Computed values

[r2SCAN+rVV10] orthorhombic TbSb₂ (Cmce): elastic shear modulus = 36.0 GPa, tensile modulus = 91.5 GPa, Poisson ratio = 0.27, mass per unit volume = 8.10 g/cc, K = 65.7 GPa, universal elastic anisotropy index = 0.70
[r2SCAN+U] tetragonal MoZrScO₆ (P4₂nm): ΔEf = -3.10 eV/atom
[DD-r2SCANH] trigonal Ag₂SrSe₂ (P3̄m1): calculated direct gap Eg,dir = 1.793 eV
[r2SCAN with HSE06 band edges] monoclinic Al₂Si₂O₇ (C2/c), Si-on-Al antisite (Si(Al)): PL band width W(300 K) for hole capture by the 0 state = 1.07 eV
[r2SCAN+U+rVV10] orthorhombic TiO₄H₄ (Fdd2): mass per unit volume = 2.94 g/cc, signed distance to the hull of all other phases (positive above) = 82 meV per atom
[r2SCAN] wurtzite-stannite Cu2HgGeS4 (Pmn21), neutral S vacancy, site 2a at 0 0.34 0.09, S-rich: defect formation energy without geometry optimisation = 2.88 eV, total magnetic moment change ΔM = 0.0 μ_B
[r2SCAN+rVV10] monoclinic C₂H₁₀F₁₀N₂Np₂ (C2/c): electron effective mass m* (in-plane) = 20 m₀, electron effective mass for density of states calculations = 11 m₀, NC (300 K) = 8.7e+20 cm^-3, E(next same-spin CB) − E(lowest CB) = 0.00 eV, spin splitting between the conduction band edges = 0.95 eV, mh* = 19 m₀
[r2SCAN+rVV10] monoclinic MgGeO₃ (P2₁/m): linear pressure coefficient of Eg = 1.8 meV/GPa, calculated ∂Eg/∂(ln V) = -0.10 eV, calculated V(∂Eg^dir/∂V) = 0.69 eV, K = 54.0 GPa; vs measured: MgGeO3 (ilmenite, R-3): bulk modulus = 195 GPa (diamond-anvil powder XRD)
[r2SCAN] cubic Hg₇Au₃ (Im3̄m): elastic shear modulus = 9 GPa, tensile modulus = 25 GPa
[PBEsol] Cs2ZnO2 (I4/mmm): static k value = 9.1
[HSE06] orthorhombic ordered Sn₀.₂₅Ge₀.₃₇₅Si₀.₃₇₅ (Amm2): directional harmonic mean hole mass ⟨1/mh*⟩⁻¹ = 0.113 m₀
[r2SCAN] α-WNbLiO₆: Nb 4d orbital occupancy per atom = 2.5, DOS-weighted average of E − E_VBM over occupied Nb 4d states = -4.07 eV, W 5d orbital occupancy per atom = 3.1, DOS-weighted average of E − E_VBM over occupied W 5d states = -4.30 eV, O 2p orbital occupancy per atom = 4.8, DOS-weighted average of E − E_VBM over occupied O 2p states = -2.69 eV
[r2SCAN] tetragonal AlPd₃Y₂Si₄ (P4̄m2): volume per atom = 17.1 Å³ per atom
[r2SCAN] orthorhombic Au₅Cu₅La₂ (Pmmm): intraband plasma frequency = 4.89 eV, rms band velocity at the Fermi level = 5.88 ×10⁵ m/s, resistivity–mean free path product (ρλ) = 13.2 ×10⁻¹⁶ Ω m², ωp,min = 3.81 eV, max. plasma freq. = 6.27 eV, ρ0λ along the best axis = 9.18 ×10⁻¹⁶ Ω m²
[PBEsol] Ca4ZnO5 (I4): lowest optical phonon frequency at Γ (imaginary shown as negative) = 101.8 cm-1, direction-averaged optical dielectric constant = 4.157, isotropically averaged refractive index n(λ → ∞) = 2.039, birefringence (ne − no) = -0.009
[r2SCAN+U] Ba5Co5O13F (Cc): F 2p orbital occupancy per atom = 5.8, DOS-weighted average of E − E_VBM over occupied F 2p states = -2.99 eV